With MACE-MPA-0 (machine-learned potential), we obtain for MnNi5Fe2 (space group I4/mmm) (-1% biaxial strain in the (001) plane) a ΔE vs. the undeformed cell of 1.982 meV atom⁻¹ and a ⟨σ_∥⟩ (tension positive) of -2.843 GPa.

Calculations on H4K2Ni (space group I4/mmm) (+0.75% shear deformation between [001] and [100]) with r2SCAN meta-GGA yield a ΔE vs. the undeformed cell of 0.027 meV atom⁻¹ and a shearing stress of 0.065 GPa.

Calculations on Cu2O3Si (space group Cmc2_1) (ε_biax = +1.6% in the (100) plane) with r2SCAN+D3(BJ) yield a ΔE vs. the undeformed cell of 6.854 meV atom⁻¹ and a ⟨σ_∥⟩ (tension positive) of 5.536 GPa.

With r2SCAN meta-GGA, we obtain for CeNi2P2 (space group I4/mmm) (ε_biax = -0.8% in the (100) plane) a ΔE vs. the undeformed cell of 1.761 meV atom⁻¹ and a ⟨σ_∥⟩ (tension positive) of -2.412 GPa.

Calculations on CdPb3Te4 (space group Pmmm) (ε_biax = -1% in the (001) plane) with r2SCAN meta-GGA yield a ΔE vs. the undeformed cell of 1.827 meV atom⁻¹ and a ⟨σ_∥⟩ (tension positive) of -0.896 GPa.

With DFT (PBEsol), we obtain for Hg3SSe2 (space group P3m1) (-2.4% strain applied along the [11-20] axis) a ΔE vs. the undeformed cell of 1.907 meV atom⁻¹ and a uniaxial stress σ (positive in tension) of -0.952 GPa.

Calculations on ordered Ga0.5Al0.5N (space group R3m) (+1% strain applied along the [11-20] axis) with DFT (PBEsol) yield a ΔE vs. the undeformed cell of 0.959 meV atom⁻¹ and a uniaxial stress σ (positive in tension) of 2.877 GPa.

With rev-vdW-DF2, we obtain for rhombohedral graphite (C) (ε_biax = -1.2% in the (0001) plane) a ΔE vs. the undeformed cell of 10.51 meV atom⁻¹ and a ⟨σ_∥⟩ (tension positive) of -15.89 GPa.